Formula	Space group	Theory	Result
PtTiZrS₆	No. 156	rVV10	unit cell volume (9 atoms) 186.6 Å³
Sr2Ni2Sn2N	C2/m	SevenNet-l3i5 (machine-learned potential)	volume of the conventional unit cell 303.0 Å³; number of atoms in the cell 14